Simulation summary

Calculations on TlAcBi2O6 [R3] with HSE06 yield a calculated minimum direct energy gap of 3.31 eV, a calculated Eg (with SOC) of 3.00 eV and a calculated Eg^dir (with SOC) of 3.03 eV.
Calculations on Sc3GaO6 [R-3, no. 148] with r²SCAN yield a calculated minimum direct energy gap of 5.06 eV.